PET-MAD-S 1.6 (machine-learned potential) predicts that MoAlC (No. 129) has a volume of the unit cell (Z = 2) of 74.58 Å³.
DFT-r2SCAN predicts that Ni4RhCu4 (I4/mmm) has a volume of the unit cell of 204.1 Å³ and a number of atoms in the cell of 18.